{"compound": "TiO2-MgO glass (38 mol% MgO, balance TiO2)", "method": "r2SCAN+rVV10", "remark": "a learned potential made the glass", "vibrational entropy at 300 K [k_B per atom]": 2.01, "ZPE [meV/atom]": 74.5}
{"compound": "As29Ge22Sb10Te39 glass", "method": "r2SCAN+rVV10", "remark": "a learned potential made the glass", "vibrational entropy at 300 K [k_B per atom]": 5.29, "ZPE [meV/atom]": 22.9}
{"compound": "Si0.88Zr0.12OxNy glass (N/(N+O) = 0.72)", "method": "r2SCAN+rVV10", "remark": "a learned potential made the glass", "vibrational entropy at 300 K [k_B per atom]": 1.40, "ZPE [meV/atom]": 105}
{"compound": "Hf0.94Mg0.06O1.94 glass", "method": "r2SCAN+rVV10", "remark": "a learned potential made the glass", "vibrational entropy at 300 K [k_B per atom]": 2.43, "ZPE [meV/atom]": 67.7}
{"compound": "ZnO-SnO2-Ga2O3-In2O3 glass (36.1 mol% SnO2, 17.5 mol% Ga2O3 and 3 mol% In2O3, balance ZnO)", "method": "r2SCAN+rVV10", "remark": "a learned potential made the glass", "vibrational entropy at 300 K [k_B per atom]": 2.50, "ZPE [meV/atom]": 65.6}
{"compound": "B12Ir14Ni50W24 glass", "method": "r2SCAN", "remark": "a learned potential made the glass", "vibrational entropy at 300 K [k_B per atom]": 3.70, "ZPE [meV/atom]": 39.2}
{"compound": "W0.5Zr0.5 glass", "method": "r2SCAN", "remark": "a learned potential made the glass", "vibrational entropy at 300 K [k_B per atom]": 4.64, "ZPE [meV/atom]": 25.1}
{"compound": "amorphous Si92Ca8 oxide", "method": "r2SCAN+rVV10", "remark": "a learned potential made the glass", "vibrational entropy at 300 K [k_B per atom]": 1.74, "ZPE [meV/atom]": 102}